First-principles data

1. TaNb₂ZrS₈ in #156: rVV10 unit cell volume 250.0 Å³, number of atoms in the cell 12, volume per atom 20.83 Å³
2. WNbAl6 in P4/mmm: PBE unit cell volume 124.9 Å³, number of formula units Z 1
3. BeLiF₃ in #14: r²SCAN0 cell volume (Z = 8) 362.4 Å³
4. TiZr₂HfO₈ in #8: SevenNet-0 (machine-learned potential) volume of the conventional unit cell 335.5 Å³, number of atoms in the cell 24
5. LaSiAl3 in I4mm: OFR2 unit-cell volume 198.6 Å³, number of formula units Z 2, volume per atom 19.86 Å³
6. Rh₆Sc₂B in #225: r²SCAN conventional cell volume (Z = 4) 505.4 Å³, volume per atom 14.04 Å³
7. MgO in #223: rigid-ion Morse (force field) unit-cell volume (12 atoms) 180.1 Å³
8. BiIn₂Ni₃ in #187: r²SCAN cell volume V 106.7 Å³, number of formula units Z 1
9. CuPN₂ in #122: r²SCANh cell volume (Z = 4) 152.5 Å³, volume per atom 9.530 Å³
10. RhNiV₂ in #63: PET-OMat-S (machine-learned potential) cell volume V (16 atoms) 205.9 Å³
11. Ga₅P₂AsSb₂ in #119: LDA cell volume V (20 atoms) 463.7 Å³
12. Zn₂AgMn₃ in #65: MACE-MPA-0 (machine-learned potential) unit cell volume (12 atoms) 177.1 Å³
13. In₂Ru₃Hf₂ in #139: r²SCAN conventional cell volume 245.4 Å³, number of atoms in the cell 14, volume per atom 17.53 Å³
14. BiHfAl in #129: HSE06 unit cell volume 137.7 Å³, number of formula units Z 2
15. CeCu3Cr4O12 in Im-3: r²SCAN+U volume of the unit cell (Z = 2) 389.6 Å³
16. CsNpPuCl6 in P-31c: r²SCAN+U unit cell volume 706.9 Å³, number of atoms in the cell 18